DFT results

r2SCAN + SOC run on rhombohedral Na2Sn(OH)6 (R-3, no. 148), mobile electrons finished: Seebeck coefficient at 300 K (doping 1e+18 per cm³) = -392 μV/K, Seebeck coefficient at 300 K (doping 1e+19 per cm³) = -202 μV/K, Seebeck coefficient at 300 K (doping 1e+20 per cm³) = -63 μV/K
r2SCAN + SOC run on Cu2InBS4 (I-4), electrons finished: Seebeck coefficient at 300 K (doping 1e+18 per cm³) = -308 μV/K, Seebeck coefficient at 300 K (doping 1e+19 per cm³) = -132 μV/K, Seebeck coefficient at 300 K (doping 1e+20 per cm³) = -38 μV/K
HSE06 + SOC run on tetragonal Ca2MgBiN (P4/mmm, no. 123), positive charge carriers (holes) finished: Seebeck coefficient at 300 K (doping 1e+18 per cm³) = 24 μV/K, Seebeck coefficient at 300 K (doping 1e+19 per cm³) = 34 μV/K, Seebeck coefficient at 300 K (doping 1e+20 per cm³) = 38 μV/K, Seebeck coefficient at 300 K (doping 1e+21 per cm³) = 18 μV/K
r2SCAN + SOC run on trigonal Sr2CaTe3 (P-3m1, no. 164), mobile electrons finished: Seebeck coefficient at 300 K (doping 1e+18 per cm³) = -484 μV/K, Seebeck coefficient at 300 K (doping 1e+19 per cm³) = -288 μV/K, Seebeck coefficient at 300 K (doping 1e+20 per cm³) = -116 μV/K, Seebeck coefficient at 300 K (doping 1e+21 per cm³) = -30 μV/K
r2SCAN + SOC run on monoclinic InSbS (C2/m, no. 12), positive charge carriers (holes) (remark: The undoped crystal's own electrons and holes change the coefficient by 10 μV/K or more up to 10¹⁸ per cm³ at 900 K, and the second set's often at heavier doping and lower temperature too. Those values hang on the gap, and on giving electrons and holes the same relaxation time. r2SCAN usually makes a gap too narrow. HSE06 gives these bands a gap of 1.34 eV) finished: Seebeck coefficient at 300 K (doping 1e+18 per cm³) = 485 μV/K, Seebeck coefficient at 300 K (doping 1e+19 per cm³) = 290 μV/K, Seebeck coefficient at 300 K (doping 1e+20 per cm³) = 119 μV/K, Seebeck coefficient at 300 K (doping 1e+21 per cm³) = 34 μV/K
r2SCAN + SOC run on hexagonal BaSn3O4 (P-62c, no. 190), mobile electrons finished: Seebeck coefficient at 300 K (doping 1e+18 per cm³) = -434 μV/K, Seebeck coefficient at 300 K (doping 1e+19 per cm³) = -245 μV/K, Seebeck coefficient at 300 K (doping 1e+20 per cm³) = -115 μV/K, Seebeck coefficient at 300 K (doping 1e+21 per cm³) = -67 μV/K
HSE06 + SOC run on trigonal LaInTeO6 (P312, no. 149), positive charge carriers (holes) finished: Seebeck coefficient at 300 K (doping 1e+18 per cm³) = 756 μV/K, Seebeck coefficient at 300 K (doping 1e+19 per cm³) = 558 μV/K, Seebeck coefficient at 300 K (doping 1e+20 per cm³) = 362 μV/K, Seebeck coefficient at 300 K (doping 1e+21 per cm³) = 183 μV/K
r2SCAN + SOC run on TlSe-type TlS, mobile electrons (remark: The undoped crystal's own electrons and holes change the coefficient by 10 μV/K or more up to 10¹⁸ per cm³ at 600 K and up to 10¹⁹ at 900 K, and the second set's often at heavier doping and lower temperature too. Those values hang on the gap, and on giving electrons and holes the same relaxation time. r2SCAN usually makes a gap too narrow. HSE06 gives these bands a gap of 1.04 eV) finished: Seebeck coefficient at 300 K (doping 1e+18 per cm³) = -472 μV/K, Seebeck coefficient at 300 K (doping 1e+19 per cm³) = -277 μV/K, Seebeck coefficient at 300 K (doping 1e+20 per cm³) = -111 μV/K, Seebeck coefficient at 300 K (doping 1e+21 per cm³) = -42 μV/K
r2SCAN + SOC run on AgInGeSe4 (I-4), holes finished: Seebeck coefficient at 300 K (doping 1e+18 per cm³) = 499 μV/K, Seebeck coefficient at 300 K (doping 1e+19 per cm³) = 319 μV/K, Seebeck coefficient at 300 K (doping 1e+20 per cm³) = 214 μV/K, Seebeck coefficient at 300 K (doping 1e+21 per cm³) = 135 μV/K
HSE06 + SOC run on kesterite Cu2ZnSiSe4, positive charge carriers (holes) finished: Seebeck coefficient at 300 K (doping 1e+18 per cm³) = 520 μV/K, Seebeck coefficient at 300 K (doping 1e+19 per cm³) = 328 μV/K, Seebeck coefficient at 300 K (doping 1e+20 per cm³) = 164 μV/K, Seebeck coefficient at 300 K (doping 1e+21 per cm³) = 63 μV/K
HSE06 + SOC run on tetragonal Li8N2Te (I41md, no. 109), positive charge carriers (holes) finished: Seebeck coefficient at 300 K (doping 1e+18 per cm³) = 573 μV/K, Seebeck coefficient at 300 K (doping 1e+19 per cm³) = 377 μV/K, Seebeck coefficient at 300 K (doping 1e+20 per cm³) = 197 μV/K, Seebeck coefficient at 300 K (doping 1e+21 per cm³) = 62 μV/K
HSE06 + SOC run on Na3TlO2 (Pnma), holes finished: Seebeck coefficient at 300 K (doping 1e+18 per cm³) = 699 μV/K, Seebeck coefficient at 300 K (doping 1e+19 per cm³) = 501 μV/K, Seebeck coefficient at 300 K (doping 1e+20 per cm³) = 302 μV/K, Seebeck coefficient at 300 K (doping 1e+21 per cm³) = 109 μV/K
HSE06 + SOC run on monoclinic CaTiSi2O7 (C2, no. 5), mobile electrons (remark: The electrons are so heavy that they may hop rather than move in bands, which the calculation assumes) finished: Seebeck coefficient at 300 K (doping 1e+18 per cm³) = -765 μV/K, Seebeck coefficient at 300 K (doping 1e+19 per cm³) = -566 μV/K, Seebeck coefficient at 300 K (doping 1e+20 per cm³) = -369 μV/K, Seebeck coefficient at 300 K (doping 1e+21 per cm³) = -179 μV/K
r2SCAN + SOC run on monoclinic LuYO2(O2) (Cm, no. 8), positive charge carriers (holes) finished: Seebeck coefficient at 300 K (doping 1e+18 per cm³) = 657 μV/K, Seebeck coefficient at 300 K (doping 1e+19 per cm³) = 460 μV/K, Seebeck coefficient at 300 K (doping 1e+20 per cm³) = 267 μV/K, Seebeck coefficient at 300 K (doping 1e+21 per cm³) = 122 μV/K
r2SCAN + SOC run on monoclinic Pb2PdCl6 (P21/c, no. 14), mobile electrons (remark: The undoped crystal's own electrons and holes change the coefficient by 10 μV/K or more up to 10¹⁸ per cm³ at 900 K, and the second set's often at heavier doping and lower temperature too. Those values hang on the gap, and on giving electrons and holes the same relaxation time. r2SCAN usually makes a gap too narrow. HSE06 gives these bands a gap of 2.83 eV; The electrons are so heavy that they may hop rather than move in bands, which the calculation assumes) finished: Seebeck coefficient at 300 K (doping 1e+18 per cm³) = -741 μV/K, Seebeck coefficient at 300 K (doping 1e+19 per cm³) = -542 μV/K, Seebeck coefficient at 300 K (doping 1e+20 per cm³) = -344 μV/K, Seebeck coefficient at 300 K (doping 1e+21 per cm³) = -148 μV/K
r2SCAN + SOC run on orthorhombic BaInAsO (Pmc21, no. 26), mobile electrons (remark: The undoped crystal's own electrons and holes change the coefficient by 10 μV/K or more up to 10¹⁸ per cm³ at 900 K, and the second set's often at heavier doping and lower temperature too. Those values hang on the gap, and on giving electrons and holes the same relaxation time. r2SCAN usually makes a gap too narrow. HSE06 gives these bands a gap of 1.08 eV) finished: Seebeck coefficient at 300 K (doping 1e+18 per cm³) = -349 μV/K, Seebeck coefficient at 300 K (doping 1e+19 per cm³) = -166 μV/K, Seebeck coefficient at 300 K (doping 1e+20 per cm³) = -50 μV/K
r2SCAN + SOC run on chalcopyrite InGaAs2, positive charge carriers (holes) (remark: The undoped crystal's own electrons and holes change the coefficient by 10 μV/K or more up to 10¹⁸ per cm³ at 600 K and up to 10¹⁹ at 900 K, and the second set's often at heavier doping and lower temperature too. Those values, of which some even have their sign reversed, hang on the gap, and on giving electrons and holes the same relaxation time. r2SCAN usually makes a gap too narrow. HSE06 gives these bands a gap of 0.80 eV) finished: Seebeck coefficient at 300 K (doping 1e+18 per cm³) = 440 μV/K, Seebeck coefficient at 300 K (doping 1e+19 per cm³) = 249 μV/K, Seebeck coefficient at 300 K (doping 1e+20 per cm³) = 100 μV/K, Seebeck coefficient at 300 K (doping 1e+21 per cm³) = 40 μV/K
r2SCAN + SOC run on CsCu2Sc3Te6 (C2/m), electrons (remark: The undoped crystal's own electrons and holes change the coefficient by 10 μV/K or more up to 10¹⁹ per cm³ at 300 K, up to 10²⁰ at 600 K and up to 10²⁰ at 900 K, and the second set's often at heavier doping and lower temperature too. Those values, of which some even have their sign reversed, hang on the gap, and on giving electrons and holes the same relaxation time. r2SCAN usually makes a gap too narrow. HSE06 gives these bands a gap of 0.47 eV) finished: Seebeck coefficient at 300 K (doping 1e+18 per cm³) = 6 μV/K, Seebeck coefficient at 300 K (doping 1e+19 per cm³) = -248 μV/K, Seebeck coefficient at 300 K (doping 1e+20 per cm³) = -170 μV/K, Seebeck coefficient at 300 K (doping 1e+21 per cm³) = -45 μV/K
HSE06 + SOC run on SrAl2Si2O8 (C2/c), holes (remark: The holes are so heavy that they may hop rather than move in bands, which the calculation assumes) finished: Seebeck coefficient at 300 K (doping 1e+18 per cm³) = 737 μV/K, Seebeck coefficient at 300 K (doping 1e+19 per cm³) = 538 μV/K, Seebeck coefficient at 300 K (doping 1e+20 per cm³) = 339 μV/K, Seebeck coefficient at 300 K (doping 1e+21 per cm³) = 132 μV/K
HSE06 + SOC run on orthorhombic MgZnTe2 (Pmn21, no. 31), positive charge carriers (holes) finished: Seebeck coefficient at 300 K (doping 1e+18 per cm³) = 478 μV/K, Seebeck coefficient at 300 K (doping 1e+19 per cm³) = 288 μV/K, Seebeck coefficient at 300 K (doping 1e+20 per cm³) = 126 μV/K, Seebeck coefficient at 300 K (doping 1e+21 per cm³) = 32 μV/K
HSE06 + SOC run on tetragonal K3Nb(O2)4 (I-42m, no. 121), positive charge carriers (holes) (remark: The holes are so heavy that they may hop rather than move in bands, which the calculation assumes) finished: Seebeck coefficient at 300 K (doping 1e+18 per cm³) = 735 μV/K, Seebeck coefficient at 300 K (doping 1e+19 per cm³) = 537 μV/K, Seebeck coefficient at 300 K (doping 1e+20 per cm³) = 340 μV/K, Seebeck coefficient at 300 K (doping 1e+21 per cm³) = 150 μV/K
HSE06 run on rhombohedral RbNdTe2 (R-3m, no. 166), positive charge carriers (holes) finished: Seebeck coefficient at 300 K (doping 1e+18 per cm³) = 501 μV/K, Seebeck coefficient at 300 K (doping 1e+19 per cm³) = 306 μV/K, Seebeck coefficient at 300 K (doping 1e+20 per cm³) = 134 μV/K, Seebeck coefficient at 300 K (doping 1e+21 per cm³) = 24 μV/K
HSE06 + SOC run on Ag8SF6 (R-3), holes finished: Seebeck coefficient at 300 K (doping 1e+18 per cm³) = 661 μV/K, Seebeck coefficient at 300 K (doping 1e+19 per cm³) = 464 μV/K, Seebeck coefficient at 300 K (doping 1e+20 per cm³) = 273 μV/K, Seebeck coefficient at 300 K (doping 1e+21 per cm³) = 120 μV/K
HSE06 run on tetragonal Tm2CdGe2 (P4/mbm, no. 127), mobile electrons finished: Seebeck coefficient at 300 K (doping 1e+18 per cm³) = 0 μV/K, Seebeck coefficient at 300 K (doping 1e+19 per cm³) = 0 μV/K, Seebeck coefficient at 300 K (doping 1e+20 per cm³) = 0 μV/K, Seebeck coefficient at 300 K (doping 1e+21 per cm³) = 2 μV/K
HSE06 + SOC run on monoclinic Zn2Pt3O8 (C2/m, no. 12), mobile electrons finished: Seebeck coefficient at 300 K (doping 1e+18 per cm³) = -602 μV/K, Seebeck coefficient at 300 K (doping 1e+19 per cm³) = -405 μV/K, Seebeck coefficient at 300 K (doping 1e+20 per cm³) = -220 μV/K, Seebeck coefficient at 300 K (doping 1e+21 per cm³) = -85 μV/K
HSE06 + SOC run on SiSeS (Ima2), electrons finished: Seebeck coefficient at 300 K (doping 1e+18 per cm³) = -522 μV/K, Seebeck coefficient at 300 K (doping 1e+19 per cm³) = -325 μV/K, Seebeck coefficient at 300 K (doping 1e+20 per cm³) = -139 μV/K, Seebeck coefficient at 300 K (doping 1e+21 per cm³) = -35 μV/K
HSE06 + SOC run on monoclinic Ba2GaSnP (P21/m, no. 11), mobile electrons finished: Seebeck coefficient at 300 K (doping 1e+18 per cm³) = -483 μV/K, Seebeck coefficient at 300 K (doping 1e+19 per cm³) = -341 μV/K, Seebeck coefficient at 300 K (doping 1e+20 per cm³) = -155 μV/K, Seebeck coefficient at 300 K (doping 1e+21 per cm³) = -34 μV/K
r2SCAN + SOC run on Na3As-type Li3P, mobile electrons finished: Seebeck coefficient at 300 K (doping 1e+18 per cm³) = -405 μV/K, Seebeck coefficient at 300 K (doping 1e+19 per cm³) = -214 μV/K, Seebeck coefficient at 300 K (doping 1e+20 per cm³) = -69 μV/K
HSE06 + SOC run on tetragonal AuInSe2 (I-42m, no. 121), positive charge carriers (holes) finished: Seebeck coefficient at 300 K (doping 1e+18 per cm³) = 593 μV/K, Seebeck coefficient at 300 K (doping 1e+19 per cm³) = 395 μV/K, Seebeck coefficient at 300 K (doping 1e+20 per cm³) = 206 μV/K, Seebeck coefficient at 300 K (doping 1e+21 per cm³) = 72 μV/K
r2SCAN + SOC run on BaNi2S4 (P21/m), holes (remark: The undoped crystal's own electrons and holes change the coefficient by 10 μV/K or more up to 10¹⁸ per cm³ at 600 K and up to 10²⁰ at 900 K, and the second set's often at heavier doping and lower temperature too. Those values, of which some even have their sign reversed, hang on the gap, and on giving electrons and holes the same relaxation time. r2SCAN usually makes a gap too narrow. HSE06 gives these bands a gap of 1.95 eV) finished: Seebeck coefficient at 300 K (doping 1e+18 per cm³) = 663 μV/K, Seebeck coefficient at 300 K (doping 1e+19 per cm³) = 464 μV/K, Seebeck coefficient at 300 K (doping 1e+20 per cm³) = 269 μV/K, Seebeck coefficient at 300 K (doping 1e+21 per cm³) = 97 μV/K
HSE06 + SOC run on α-Zn3(PO4)2 (C2/c, no. 15), mobile electrons finished: Seebeck coefficient at 300 K (doping 1e+18 per cm³) = -392 μV/K, Seebeck coefficient at 300 K (doping 1e+19 per cm³) = -202 μV/K, Seebeck coefficient at 300 K (doping 1e+20 per cm³) = -64 μV/K
r2SCAN + SOC run on hexagonal ZnWN2 (P63/mmc, no. 194), mobile electrons (remark: The undoped crystal's own electrons and holes change the coefficient by 10 μV/K or more up to 10¹⁸ per cm³ at 600 K and up to 10¹⁹ at 900 K, and the second set's often at heavier doping and lower temperature too. Those values hang on the gap, and on giving electrons and holes the same relaxation time. r2SCAN usually makes a gap too narrow. HSE06 gives these bands a gap of 0.95 eV) finished: Seebeck coefficient at 300 K (doping 1e+18 per cm³) = -554 μV/K, Seebeck coefficient at 300 K (doping 1e+19 per cm³) = -357 μV/K, Seebeck coefficient at 300 K (doping 1e+20 per cm³) = -172 μV/K, Seebeck coefficient at 300 K (doping 1e+21 per cm³) = -50 μV/K